First-principles data

## SrVFeP2 [I-4m2]
r2SCAN+SOC results
remark: doubtful; another spin order may be lower
net moment per formula unit: 3.16 μB

## Ba3SrSc2Nb2O11 [P4/mmm]
r2SCAN results
net moment per formula unit: 0.00 μB

## LaPd3O4 [Pm-3n]
r2SCAN results
net moment per formula unit: 0.00 μB

## Tl3FeF6 [P21/c]
r2SCAN+rVV10 results
net moment per formula unit: 0.00 μB

## Mn4CoGe4 [Pmm2]
r2SCAN results
net moment per formula unit: 13.55 μB

## Na2ZnSnSe4 [I-4]
r2SCAN+rVV10 results
net moment per formula unit: 0.00 μB

## hexagonal holmium manganite [P63cm]
AM05 results
remark: in its own antiferromagnetic order; 4f moments left out
net moment per formula unit: 0.00 μB

## Fe5Ni [P4/mmm]
r2SCAN-L results
remark: not the ground state
net moment per formula unit: 13.69 μB

## PrH3 (praseodymium trihydride) [Pnma]
r2SCAN results
remark: 4f moments left out
net moment per formula unit: 0.00 μB

## Li6Cr2O7 [P21/c]
PBE+U results
net moment per formula unit: 0.00 μB

## CaMgTl [P-62m]
r2SCAN results
net moment per formula unit: 0.00 μB

## GeV4S8 [I-4m2]
r2SCAN results
net moment per formula unit: 0.00 μB

## Zn2Fe3NiO8 [R-3m]
PBE+U results
remark: another spin order may be lower
net moment per formula unit: 16.00 μB

## CuSi2P3 [Cc]
HSE06+D3 results
net moment per formula unit: 0.00 μB

## rock-salt lanthanum monotelluride
r2SCAN+rVV10 results
net moment per formula unit: 0.00 μB

## FeNbBr6 [C2]
PBE+U results
remark: the magnetic order is undecided
net moment per formula unit: 3.00 μB

## Nb6Co7 μ phase
PBEsol results
remark: other calculations of this phase find no net moment
net moment per formula unit: 0.99 μB

## L10 FeNi
r2SCAN results
net moment per formula unit: 3.42 μB

## Ca2Au6Ge3 [P-62m]
r2SCAN results
net moment per formula unit: 0.00 μB

## C8H28F10N4O2Ti2 [P21/c]
PBEsol+U results
remark: not the ground state
net moment per formula unit: 0.00 μB

## BaCa2WO6 [R3]
r2SCAN+U results
net moment per formula unit: 0.00 μB

## Cs3Ce2NpTe6 [C2/m]
r2SCAN+rVV10 results
net moment per formula unit: 0.00 μB

## Zr3ZnN [Cmcm]
r2SCAN+rVV10 results
net moment per formula unit: 0.00 μB

## MnFe3Ni [I4mm]
WC results
remark: another spin order may be lower
net moment per formula unit: 8.72 μB

## V4Fe5CoAl2 [I4/mmm]
r2SCAN results
remark: doubtful; another spin order may be lower
net moment per formula unit: 3.02 μB

## NaFeCr4S8 [F-43m]
HSE06 results
net moment per formula unit: 7.0 μB

## LiCuGe [P4/nmm]
r2SCAN results
net moment per formula unit: 0.00 μB

## AgGa2P5 [I-42m]
HSE06+D3 results
net moment per formula unit: 0.00 μB

## LiRuF4 [P21/c]
r2SCAN results
remark: the magnetic order is undecided
net moment per formula unit: 1.00 μB

## DyInI3Br [P21/c]
r2SCAN+rVV10 results
remark: 4f moments left out
net moment per formula unit: 0.00 μB

## Sm2Zn(SO4)2(TeO3)2 [P-1]
r2SCAN results
remark: 4f moments left out
net moment per formula unit: 0.00 μB

## DyPdGa2 [Cmcm]
r2SCAN results
remark: 4f moments left out
net moment per formula unit: 0.00 μB